Calculated properties

antifluorite GeMg₂ / SCAN / unit cell volume (12 atoms) 255.1 Å³ / volume per atom 21.26 Å³
Ba₂CdGeO₅ (Pmm2) / MACE-MPA-0 (machine-learned potential) / unit cell volume (Z = 1) 158.2 Å³ / volume per atom 17.57 Å³
delafossite AgInO₂ / SevenNet-l3i5 (machine-learned potential) / unit cell volume (hexagonal axes, 12 atoms) 185.5 Å³
AgCd₂InSe₄ (I-42m) / r²SCAN+rVV10 / unit cell volume (16 atoms) 448.5 Å³
BiI₂S₂Sb (Pmn2₁) / SevenNet-0+D3(BJ) (machine-learned potential) / unit cell volume 353.4 Å³ / number of formula units Z 2
Ni12Be7 (R-3) / r2SCAN / unit cell volume (hexagonal axes) 538.1 Å³ / number of formula units Z 3
MgSi2 (R-3m) / TM / unit cell volume (hexagonal axes, Z = 3) 167.3 Å³
AsCrSb₄Zr₁₀ (I422) / r2SCAN / unit cell volume 682.2 Å³ / number of atoms in the cell 32
ordered Mg₀.₇₅Cd₀.₁₂₅Zn₀.₁₂₅S (Cmmm) / revPBE+D3 / unit cell volume (32 atoms) 578.8 Å³
S₃SeSnW (P3m1) / PBE+D3(BJ) / unit cell volume 120.8 Å³ / number of formula units Z 1
Mg₂ScZn (I4/mmm) / r2SCAN / unit cell volume (16 atoms) 323.2 Å³
Mg4Nb2O9 (P63/m) / r2SCAN / unit cell volume (30 atoms) 330.2 Å³
CrN₄WZr₂ (C2/m) / SevenNet-l3i5 (machine-learned potential) / unit cell volume 173.3 Å³ / number of atoms in the cell 16
CsAgPdBr6 (F-43m) / r²SCAN+rVV10 / unit cell volume (36 atoms) 1148 Å³ / volume per atom 31.88 Å³
zincblende IrN / HSE06 / unit cell volume (Z = 4) 97.05 Å³
monoclinic BaBiO₃ (C2/m) / r²SCAN+rVV10 / unit cell volume (Z = 4) 328.6 Å³ / volume per atom 16.43 Å³